Computed values

Task: estimate the r²SCAN+rVV10, harmonic result for Y₂PtSe₅ (space group #55).
Answer: r2SCAN frequency of the lowest optical mode at Γ (negative values denote imaginary frequencies) 35 cm^-1, r2SCAN maximum zone-center phonon frequency without the nonanalytic correction 232 cm^-1, r2SCAN frequency of the softest cell-doubling mode (imaginary shown as negative) 28 cm^-1, r2SCAN most negative phonon frequency (0 if no imaginary modes) 0 cm^-1, ω_max (r2SCAN) 232 cm^-1 and r2SCAN phonon frequency averaged over all modes 144 cm^-1

Task: estimate the r²SCAN, harmonic result for Li2BeCl4 (space group Pnma).
Answer: r2SCAN frequency of the lowest optical mode at Γ (negative values denote imaginary frequencies) 52 cm^-1, r2SCAN maximum zone-center phonon frequency without the nonanalytic correction 605 cm^-1, r2SCAN frequency of the softest cell-doubling mode (imaginary shown as negative) 33 cm^-1, r2SCAN most negative phonon frequency (0 if no imaginary modes) 0 cm^-1, ω_max (r2SCAN) 641 cm^-1 and r2SCAN phonon frequency averaged over all modes 234 cm^-1

Q: What does r²SCAN, harmonic give for Heusler Co₂FeGe?
A: The r2SCAN frequency of the lowest optical mode at Γ (negative values denote imaginary frequencies) is 214 cm^-1, the r2SCAN maximum zone-center phonon frequency without the nonanalytic correction is 252 cm^-1, the r2SCAN frequency of the softest cell-doubling mode (imaginary shown as negative) is 142 cm^-1, the r2SCAN most negative phonon frequency (0 if no imaginary modes) is 0 cm^-1, the ω_max (r2SCAN) is 291 cm^-1 and the r2SCAN phonon frequency averaged over all modes is 211 cm^-1.

Q: What does r²SCAN, harmonic give for Gd3AlO (space group Pm-3m)?
A: The r2SCAN frequency of the lowest optical mode at Γ (negative values denote imaginary frequencies) is 104 cm^-1, the r2SCAN maximum zone-center phonon frequency without the nonanalytic correction is 396 cm^-1, the r2SCAN frequency of the softest cell-doubling mode (imaginary shown as negative) is 33 cm^-1, the r2SCAN most negative phonon frequency (0 if no imaginary modes) is 0 cm^-1, the ω_max (r2SCAN) is 396 cm^-1 and the r2SCAN phonon frequency averaged over all modes is 174 cm^-1.